Task: estimate the r2SCAN meta-GGA result for orthorhombic LaPS (Pnma).
Answer: stiffness matrix element C$_{11}$ 145 GPa, stiffness matrix element C$_{12}$ 27.7 GPa, stiffness matrix element C$_{13}$ 44.6 GPa, stiffness matrix element C$_{22}$ 173 GPa, stiffness matrix element C$_{23}$ 36.2 GPa and stiffness matrix element C$_{33}$ 128 GPa

Task: estimate the HSE06 hybrid DFT result for chlorine at an interstitial site (Cl$_{\mathrm{i}}$) in a-AlN (mean over sites) (remark: this method failed its lab check in oxides; a learned potential made the glass).
Answer: ε(+1/0) − E$_v$ 1.13 eV, E$_c$ − ε(+1/0) 2.39 eV, ε(0/-1) − E$_v$ 1.17 eV, E$_c$ − ε(0/-1) 2.34 eV, ε(+1/-1) − E$_v$ 1.15 eV and E$_c$ − ε(+1/-1) 2.37 eV

Task: estimate the r2SCAN+rVV10 result for orthorhombic NbCuSiSb (Cmcm).
Answer: D$_{calc}$ 7.10 g/cm^3, energy above the convex hull of competing phases 131 meV per atom, E$_{coh}$ 4.90 eV per atom and electronic density of states at the Fermi level N(E$_F$) 0.34 per eV per atom

Q: What does r2SCAN meta-GGA give for triclinic Bi$_{14}$CrO$_{24}$ (bismuth chromium oxide) (P1)?
A: The E$_{hull}$ is 0.0 meV per atom, the E$_{coh}$ is 4.03 eV per atom, the D$_{calc}$ is 8.53 g/cm^3 and the ΔH$_f$ (incl. SOC) is -1.210 eV per atom.

Q: What does r2SCAN+rVV10 give for monoclinic MnIn$_{15}$Te$_7$Se$_{16}$Cl (Cm)?
A: The formation energy per atom is -0.61 eV per atom.

Measurements on unstrained SmCo3B2 (P6/mmm) find a saturation moment per atom of 0.0297 μB.
Q: What does PBEsol+SOC give for SmCo3B2 (P6/mmm) (-1.2% uniaxial deformation along [0001])?
A: The magnetization M is 0.81 μB per atom.

Experimentally, Ga0.5In0.5P (alloy, F-43m) has a band gap of 1.9 eV (298 K, direct, random alloy (disordered Ga/In)).
Q: What does HSE06 hybrid DFT give for CuAu-type InGaP$_2$?
A: The calculated minimum direct band gap is 1.82 eV.

Task: estimate the HSE06 with spin–orbit coupling result for free carriers (electrons) in rhombohedral MgHgS$_2$ (magnesium mercury sulfide) (R3m).
Answer: S (900 K, doping 1e+18 cm⁻³) -412 μV/K, S (900 K, doping 1e+19 cm⁻³) -222 μV/K and S (900 K, doping 1e+20 cm⁻³) -80 μV/K

Task: estimate the r2SCAN meta-GGA result for NiAs-type ZrTe.
Answer: magnetization M 0.00 μB per atom

Q: What does r2SCAN+U shifted to the HSE06 gap give for triclinic K$_2$Mn(SeO$_4$)$_2$·2H$_2$O (P$\bar{1}$)?
A: The long-wavelength index of refraction is 1.63, the high-frequency dielectric constant is 2.66, the n(589 nm) is 1.65, the static electronic birefringence is 0.039, the birefringence at a wavelength of 589 nm is 0.043 and the Abbe's number is 49.

Q: What does r2SCAN meta-GGA give for the (118) face of tetragonal Co$_2$Pd$_5$PbSeS (I4mm)?
A: The γ$_{surf}$ is 0.86 J/m2.

Task: estimate the HSE06 hybrid DFT result for monoclinic CaZrTi$_2$O$_7$ (calcium zirconium titanium oxide) (C2).
Answer: calculated electronic band gap 5.43 eV

Q: What does r2SCAN+rVV10 give for P3221 SiO2(10-10) on monolayer MoS2 (remark: this method missed its lab check)?
A: The zero-frequency relative permittivity of the film's bulk crystal in the out-of-plane direction is 4.51 and the optical dielectric constant of the film's bulk crystal along the film normal is 2.43.

Q: What does r2SCAN+rVV10 give for the (01$\bar{1}$) face of triclinic Te$_{17}$Se$_{12}$ (P1) (remark: may be polar)?
A: The γ$_{surf}$ is 0.20 J/m2.

Task: estimate the r2SCAN+rVV10 with HSE06 band edges result for the TaSi$_2$ (0001)/BaMgF$_4$ (010) contact, lattice match 2 (remark: this method failed a lab check: a barrier's change between two metals on one substrate).
Answer: electron Schottky barrier 2.17 eV and hole Schottky barrier 7.29 eV

Task: estimate the HSE06 hybrid DFT result for In on Ga's site next to a vacancy of Ga in β-Ga2O3 (C2/m) (remark: In_Ga–v_Ga(-3) may not be converged; In_Ga–v_Ga can rearrange into a lower defect).
Answer: magnetic moment (q = -3) 0 μB

Task: estimate the MS-PBEl result for a neutral bismuth monovacancy (VBi) (site 1 of 3) in monoclinic Rh-Au-Bi compound RhAu$_2$Bi$_4$ (C2/m) (28-atom cell).
Answer: density of states within about 0.4 eV of the Fermi energy 0.517 states/eV per atom

Q: What does r2SCAN meta-GGA give for tetragonal HfNi$_4$P$_2$ (hafnium nickel phosphide) (P4$_2$/mnm)?
A: The bulk elastic modulus is 216 GPa.

Q: What does DFT (PBEsol) give for trigonal SrTlO$_6$I (P312) (-3% uniaxial strain along [1-100])?
A: The strain energy is 4.271 meV per atom and the applied uniaxial stress (σ > 0 for tension) is -2.865 GPa.

Experimentally, AsSe (amorphous) at ambient pressure has an optical gap of 1.55 eV (298 K, photon energy where absorption coefficient is about 8 cm-1, optical transmission).
Q: What does rev-vdW-DF2 give for monoclinic AsSe (P2$_1$/c) (at 4 GPa)?
A: The calculated electronic band gap is 0.30 eV.

Q: What does r2SCAN meta-GGA give for orthorhombic MnSe (manganese selenide) (Amm2)?
A: The effective mass of electrons along the crystallographic a axis is 0.57 m₀, the m$_e$* along b is 1.2 m₀ and the electron effective mass along the c axis is 1.3 m₀.

Q: What does DFT (PBEsol) give for the (001) surface of ScZrTe (P4/nmm) (7.9 Å film)?
A: The workfunction is 2.86 eV.

Q: What does HSE06 hybrid DFT give for the (102) surface of Ba2CoF6 (I4/mmm) (ending in half a plane of F over Ba, from the bulk band edges)?
A: The surface IP is 6.68 eV.

Task: estimate the PET-MAD-S 1.6 (machine-learned potential) result for ZrNbCGa (P-3m1).
Answer: lowest optical phonon frequency at Γ (imaginary shown as negative) 80.21 cm⁻¹